{"compound": "Cu4Gd4Cs2S9", "space_group": "C2/m", "method": "r2SCAN meta-GGA", "shear modulus [GPa]": 30, "Young's modulus [GPa]": 73}
{"compound": "ordered Sr2.5Ca0.5AlO4F", "space_group": "Fmm2", "system": "S-for-F substitution, at the chemical potential limit most favorable to the defect", "method": "r²SCAN with HSE06 band edges", "remark": "further charges may be stable", "formation energy with Fermi level at valence band top (charge +1) [eV]": 2.57, "formation energy with Fermi level at valence band top (charge 0) [eV]": 4.00, "formation energy with Fermi level at valence band top (charge -1) [eV]": 5.12}